According to r2SCAN+rVV10, C₁₇H₁₂Cl₂N₂O₂S₂ (P1̄, #2) has a convex hull distance ΔE_hull of 325 meV/atom, an E_coh of 5.03 eV/atom and a ρ of 1.65 g/cm^3.

According to r2SCAN with HSE06 band edges, K incorporated on the Ba sublattice (K_Ba) in alpha-BaZn₂As₂ (at the allowed chemical potentials that minimize its formation energy) has a defect formation energy E^f for a mid-gap Fermi level of -0.47 eV.

According to HSE, In₅Te₆ (C2/m, #12) has a heat of formation of -0.36 eV/atom.

At the r2SCAN+rVV10 level, AcIF₂ (P3̄m1, #164) shows an average Bader volume of Ac of 21.3 Å³, an average Bader volume of I of 48.2 Å³ and an average Bader volume of F of 13.0 Å³.

According to r2SCAN+U, Ba2Cu2CrF12 (P-1) has a shear modulus of elasticity of 29.3 GPa, an E of 76.7 GPa, a ν of 0.31, a ρ of 5.06 g/cm^3, a modulus of hydrostatic compression of 66.1 GPa and a universal anisotropy index (5G_V/GR + KV/KR − 6) of 0.46.

According to PBEsol+DMFT, Rh₂CdIn₃ (Fmmm, #69) has a largest long-lived d-shell local moment in the paramagnetic state of 0.049 μB, a highest instantaneous on-site magnetic moment of the d electrons of 1.123 μB and a QP mass enhancement of 1.064.

According to HSE, N incorporated on the O sublattice (N_O) in α-Ga₄GeO₈ (site multiplicity 4, Wyckoff letter i, coordinates 0.11, 0, 0.7) has an emission linewidth at 300 K for hole capture by the -1 charge state of 0.66 eV.

According to r²SCAN, Ba₄LaMg₅ (P4/mmm, #123) has a per-atom electron population of the occupied Ba(5p) states of 6.0, a mean energy of the filled barium 5p states measured from the Fermi level of -14.21 eV, a per-atom electron population of the occupied La(5d) states of 2.9, a mean energy of the filled lanthanum 5d states measured from the Fermi level of -1.02 eV, a per-atom electron population of the occupied La(4f) states of 0.1 and a mean energy of the filled lanthanum 4f states measured from the Fermi level of -0.49 eV.

According to r²SCAN, Hf₂CuBi (P2₁/m, #11) has a shortest Hf–Cu distance of 2.66 Å and a shortest Cu–Bi distance of 2.70 Å.

At the r²SCAN level, Pt₅SnSi (P4/mmm, #123) shows a heat of formation of -0.57 eV/atom.

According to r²SCAN, TiTa₂Pt (P4₂/mmc, #131) has a K0 of 220 GPa.

According to r²SCAN, Ti₂PdN (P6₃/mmc, #194) has a Ti 3d contribution to N(EF) in states per eV per Ti atom of 1.09, a Pd 4d contribution to N(EF) in states per eV per Pd atom of 0.29 and a N 2p contribution to N(EF) in states per eV per N atom of 0.098.